Q: What does r2SCAN+rVV10 give for O9 Te4 (R-3)?
A: The volume of the unit cell (hexagonal axes) is 1090 Å³, the number of atoms in the cell is 78 and the volume per atom is 13.97 Å³.

Q: What does GGA-PBEsol give for VS2 (vanadium(IV) sulfide) (P4_2/mnm)?
A: The unit cell volume is 100.8 Å³, the number of atoms in the cell is 6 and the volume per atom is 16.80 Å³.

Task: estimate the r²SCAN result for B2 Cl1 Eu1 O4 (P-1).
Answer: unit cell volume 207.4 Å³ and number of atoms in the cell 16

Q: What does revTPSS give for CoPS (cobalt phosphosulphide) (Pmn2_1)?
A: The unit cell volume is 79.59 Å³ and the number of atoms in the cell is 6.

Task: estimate the r²SCAN result for CdZnO2 (P3m1).
Answer: unit cell volume 224.6 Å³, number of atoms in the cell 16 and volume per atom 14.03 Å³

Task: estimate the GGA-PBEsol result for Cd2 Te5 Zn3 (I-4m2).
Answer: unit-cell volume 606.2 Å³, number of formula units Z 2 and volume per atom 30.31 Å³

Task: estimate the GGA-PBE result for GdCd4O(BO3)3 (Cm).
Answer: cell volume V (36 atoms) 448.2 Å³ and volume per atom 12.45 Å³

Q: What does GGA-PBEsol give for C1 Fe1 Mn2 Zn1 (P4/mmm)?
A: The volume of the unit cell (5 atoms) is 54.16 Å³.

Q: What does r2SCAN+rVV10 give for SiOS (Cmc21)?
A: The unit cell volume (12 atoms) is 217.1 Å³ and the volume per atom is 18.09 Å³.

Q: What does r²SCAN give for Co2N (dicobalt nitride) (Pn-3m)?
A: The unit cell volume is 71.82 Å³ and the number of formula units Z is 2.

Task: estimate the MACE-MPA-0 (machine-learned potential) result for Ga1 O6 Sc3 (R3).
Answer: volume of the conventional unit cell (hexagonal axes) 344.6 Å³ and number of atoms in the cell 30

Task: estimate the r²SCAN result for Sr4Cu3IrO12 (Im-3m).
Answer: unit cell volume 466.0 Å³ and number of atoms in the cell 40

Task: estimate the r²SCAN result for N1 Ta2 Zr1 (Cmmm).
Answer: cell volume V (Z = 2) 126.4 Å³

Task: estimate the r2SCAN+rVV10 result for Cs2 Ga1 Sc1 Te4 (Fddd).
Answer: unit cell volume (Z = 8) 2681 Å³

Task: estimate the EAM (force field) result for Al3 Mo1 Ti2 (P2/m).
Answer: unit cell volume 104.7 Å³ and number of formula units Z 1

Task: estimate the PET-OMat-S (machine-learned potential) result for Ir1 Mn3 N1 (Pm-3m).
Answer: unit cell volume (Z = 1) 57.35 Å³

Q: What does r²SCAN give for Ga4 In2 Ni2 Pt1 (P-3m1)?
A: The cell volume is 307.6 Å³, the number of formula units Z is 2 and the volume per atom is 17.09 Å³.

Q: What does PET-OMat-S (machine-learned potential) give for layered LiCoO2 (R-3m)?
A: The unit cell volume (hexagonal axes, 12 atoms) is 97.60 Å³.

Task: estimate the PET-OMAD-S (machine-learned potential) result for Sc3GaN4 (Cmmm).
Answer: cell volume 171.9 Å³, number of formula units Z 2 and volume per atom 10.74 Å³

Task: estimate the B1WC result for Bi2O2Se (bismuth oxyselenide) (I4/mmm).
Answer: volume of the conventional unit cell (Z = 2) 179.6 Å³ and volume per atom 17.96 Å³

Task: estimate the GGA-PBEsol result for MgScZr (P4/nmm).
Answer: unit cell volume (6 atoms) 135.5 Å³

Task: estimate the r²SCAN result for Mn8 Mo3 Nb1 (P3m1).
Answer: conventional cell volume 166.9 Å³ and number of atoms in the cell 12

Q: What does HSE give for Ti4IrAu (P4/mmm)?
A: The unit-cell volume (6 atoms) is 96.38 Å³ and the volume per atom is 16.06 Å³.

Q: What does GGA-PBE give for SnPb (Fm-3m)?
A: The volume of the unit cell (8 atoms) is 253.6 Å³.